Computed values

compound  space group  functional  remark  result
CsKScInCl₆  R3  MACE-MPA-0 (machine-learned potential)  -  cell volume V (hexagonal axes, Z = 3) 1006 Å³
tantalum tungsten boride TaW₃B₄  Pmm2  r2SCAN meta-GGA  -  conventional cell volume 84.40 Å³; number of atoms in the cell 8
scandium gallium aluminum nitride ScGaAl₂N₄  R3m  PET-MAD-S 1.6 (machine-learned potential)  -  unit-cell volume (hexagonal axes) 223.0 Å³; number of formula units Z 3
Fe2Rh5AuAl4  I4/mmm  DFT (PBEsol)  -  volume of the unit cell 323.7 Å³; number of atoms in the cell 24; volume per atom 13.49 Å³
copper indium sulfide CuIn₅S₈  R-3m  HSEsol  -  cell volume (hexagonal axes) 1810 Å³; number of atoms in the cell 84; volume per atom 21.55 Å³
rubidium copper carbide RbCuC₂  P4₂/mmc  r2SCAN meta-GGA  -  unit-cell volume 199.4 Å³; number of atoms in the cell 8
Ti-Zn compound TiZn  P4/nmm  PET-MAD-S 1.6 (machine-learned potential)  -  unit-cell volume (4 atoms) 62.15 Å³
Al4BN4Sb  R3m  DFT (PBEsol)  -  volume of the unit cell (hexagonal axes, 30 atoms) 366.4 Å³
Mn-Ga compound Mn₈Ga  I4/mmm  PET-OMat-S (machine-learned potential)  -  unit-cell volume (18 atoms) 202.3 Å³; volume per atom 11.24 Å³
GaTh₂SiSe₂  Immm  r2SCAN meta-GGA  -  volume of the conventional unit cell 289.2 Å³; number of atoms in the cell 12
ytterbium manganese oxide YbMnO₂  R-3m  PET-OMat-S (machine-learned potential)  not the ground state  cell volume (hexagonal axes, Z = 3) 148.8 Å³
molybdenum tantalum arsenide MoTaAs₃  C2/m  PET-MAD-S 1.6 (machine-learned potential)  -  unit-cell volume 370.0 Å³; number of atoms in the cell 20
tungsten molybdenum sulfide W₃MoS₈  P-6m2  r2SCAN+rVV10  -  conventional cell volume 217.3 Å³; number of formula units Z 1; volume per atom 18.11 Å³
InTaO4  C2/m  r2SCAN+rVV10  -  volume of the unit cell 339.5 Å³; number of formula units Z 4
lithium gold iodide LiAuI₄  P2₁/c  PBE+D3(BJ)  -  cell volume (Z = 2) 383.2 Å³; volume per atom 31.93 Å³
ZnSnSb2  I-42d  r2SCANh  -  unit cell volume 501.3 Å³; number of atoms in the cell 16; volume per atom 31.33 Å³